RuCo2Ni2Al5 (space group Cm, no. 8)
functional: GGA-PBEsol
remark: doubtful: it relaxed to a cell whose proportions differ from the given one's by over 8%
volume of the conventional unit cell (20 atoms): 237.8 Å³

ZrHf3Si4 (space group Pmm2, no. 25)
functional: PET-OMat-S (machine-learned potential)
remark: doubtful: it relaxed to a cell whose proportions differ from the given one's by over 8%
unit cell volume: 143.3 Å³
number of formula units Z: 1
volume per atom: 17.91 Å³

CsGaS2-mC16 (space group C2/c, no. 15)
functional: r²SCAN
unit-cell volume (16 atoms): 505.2 Å³

InGa3As4 (space group Pm, no. 6)
functional: CHGNet 0.3.0+D3(BJ) (machine-learned potential)
unit cell volume: 192.3 Å³
number of formula units Z: 1

CH6N2O3 (space group Pbcn, no. 60)
functional: r²SCAN+rVV10
unit-cell volume: 390.7 Å³
number of atoms in the cell: 48
volume per atom: 8.140 Å³

Ac2CoTiO6 (space group Fm-3m, no. 225)
functional: r²SCAN+U
unit cell volume (Z = 4): 508.4 Å³
volume per atom: 12.71 Å³

ordered Cd0.6Mg0.4Te (space group R3m, no. 160)
functional: r²SCAN
volume of the unit cell (hexagonal axes): 1039 Å³
number of atoms in the cell: 30

YNiGa (space group Pnma)
functional: r²SCAN
cell volume: 213.8 Å³
number of atoms in the cell: 12
volume per atom: 17.82 Å³

MoRuIr6Co4 (space group P-1)
functional: SevenNet-0 (machine-learned potential)
unit-cell volume: 160.5 Å³
number of formula units Z: 1

Ag2CdSiSe2Te2 (space group Pm, no. 6)
functional: r²SCAN
cell volume V: 455.6 Å³
number of formula units Z: 2

Ta3NbFe12 (space group Im-3m)
functional: GGA-PBEsol
unit cell volume: 381.2 Å³
number of formula units Z: 2

CuMnTe4 (space group P2/m, no. 10)
functional: r²SCAN+rVV10
cell volume (6 atoms): 156.5 Å³

Mg2VO3 (space group Pmma, no. 51)
functional: r²SCAN+U
unit-cell volume (Z = 4): 229.9 Å³
volume per atom: 9.580 Å³

TiAl3 (titanium trialuminide) (space group Fm-3m, no. 225)
functional: GGA-PBEsol
unit cell volume: 254.9 Å³
number of atoms in the cell: 16
volume per atom: 15.93 Å³

MgAl2S2Se2 (space group R-3m)
functional: DFT-LDA
unit cell volume (hexagonal axes, Z = 3): 458.7 Å³

Y2ZnAl (space group Immm, no. 71)
functional: GGA-PBEsol
unit cell volume (Z = 2): 179.1 Å³
volume per atom: 22.39 Å³

RhAl5 (space group P-3m1, no. 164)
functional: GGA-PBEsol
cell volume V (Z = 1): 92.88 Å³
volume per atom: 15.48 Å³

Ac2AgO4 (space group I4/mmm)
functional: r²SCAN
unit-cell volume (Z = 2): 232.7 Å³

PtCoNi2Si2 (space group P4mm, no. 99)
functional: PET-OMat-S (machine-learned potential)
cell volume V: 72.95 Å³
number of formula units Z: 1

LiAsZr2O6 (space group P4/mmm, no. 123)
functional: AM05
cell volume (10 atoms): 133.9 Å³
volume per atom: 13.39 Å³

PdCuGa2 (space group P4/mmm, no. 123)
functional: HSE
cell volume: 56.67 Å³
number of atoms in the cell: 4

CoNi2Al3 (space group P-3m1)
functional: DFT-LDA
unit-cell volume: 67.48 Å³
number of formula units Z: 1
volume per atom: 11.25 Å³

DyCu(TeO3)2Cl (space group P21/c)
functional: r²SCAN
volume of the unit cell: 725.1 Å³
number of formula units Z: 4
volume per atom: 16.48 Å³

MgCdZnAs2 (space group P2_1/m, no. 11)
functional: r²SCAN
conventional cell volume: 207.1 Å³
number of formula units Z: 2

HfZr2Tl6Ga3 (space group Fmmm)
functional: HSE
unit cell volume: 1042 Å³
number of formula units Z: 4
volume per atom: 21.70 Å³

In2CuAu3Sn3 (space group P3m1, no. 156)
functional: PET-OMat-S (machine-learned potential)
unit cell volume: 212.7 Å³
number of formula units Z: 1

Mg2PCl (space group P-6m2, no. 187)
functional: PET-OMat-S (machine-learned potential)
cell volume V: 91.79 Å³
number of formula units Z: 1

MgMnF5 (space group C2/c, no. 15)
functional: r²SCAN+U
unit-cell volume (Z = 4): 339.9 Å³
volume per atom: 12.14 Å³

Cr3Ir4 (space group I4/mmm, no. 139)
functional: PET-OMat-S (machine-learned potential)
unit cell volume (Z = 2): 187.6 Å³
volume per atom: 13.40 Å³

Ti6O (space group P-31c)
functional: r²SCAN
cell volume V (Z = 2): 213.1 Å³

Na3HgF6 (space group R3, no. 146)
functional: HSE12s
unit cell volume (hexagonal axes): 431.1 Å³
number of atoms in the cell: 30

padmaite (PdBiSe)
functional: r²SCAN
volume of the unit cell (12 atoms): 274.8 Å³